DFT results

crystal & symmetry & system & method & remark & result \\
\hline
SbSe2 & C2/m & spin-paired calculation & r2SCAN+rVV10 & - & density 5.27 g/cm³; cohesive energy 2.95 eV/atom \\
Rb2CrO4 & Pnma & holes & r2SCAN with spin–orbit coupling & The holes are so heavy that they may hop rather than move in bands, which the calculation assumes & Seebeck coefficient at 600 K (doping 1e+18 per cm³) 849 μV/K; Seebeck coefficient at 600 K (doping 1e+19 per cm³) 650 μV/K; Seebeck coefficient at 600 K (doping 1e+20 per cm³) 452 μV/K; Seebeck coefficient at 600 K (doping 1e+21 per cm³) 254 μV/K \\